r2SCAN gives W4CrFePtCu (P-1) a unit cell volume (80 atoms) of 1171 Å³.
PET-OMat-S (machine-learned potential) predicts that Ti6AlSiC4 (P-6m2) has a unit cell volume (Z = 1) of 149.3 Å³.
r2SCAN gives Au<sub>4</sub>Pd (I4/m) a unit cell volume of 169.3 Å³ and a number of atoms in the cell of 10.
r2SCAN predicts that VCd<sub>2</sub>Cs<sub>3</sub>Se<sub>6</sub> (C2/c) has a unit cell volume (48 atoms) of 1752 Å³.
PBEsol gives orthorhombic Mn2CoCuAl4 (Pmmm, orthorhombic) a unit cell volume of 98.50 Å³ and a number of formula units Z of 1.
revTPSS predicts that Co<sub>6</sub>Ta<sub>2</sub>B (Fm-3m) has a unit cell volume of 393.1 Å³ and a number of atoms in the cell of 36.
r2SCAN gives Ga<sub>2</sub>Cu (I4/mcm) a unit cell volume (12 atoms) of 179.0 Å³.
HSE06 predicts that AlGaCu<sub>2</sub>Te<sub>2</sub>S<sub>2</sub> (C2) has a unit cell volume (16 atoms) of 368.2 Å³ and a volume per atom of 23.01 Å³.
PET-OMAD-S (machine-learned potential) predicts that La3PtPd8 (R-3m) has a unit cell volume (hexagonal axes) of 677.8 Å³ and a number of atoms in the cell of 36.
r2SCAN gives Ga<sub>12</sub>AuPtSr<sub>2</sub> (I4/mmm) a unit cell volume (32 atoms) of 631.6 Å³ and a volume per atom of 19.74 Å³.
r2SCAN gives PdSn4 (Ccce) a unit cell volume (Z = 4) of 483.9 Å³.
r2SCAN predicts that Zr<sub>2</sub>LuN<sub>3</sub> (Immm) has a unit cell volume (Z = 2) of 148.3 Å³.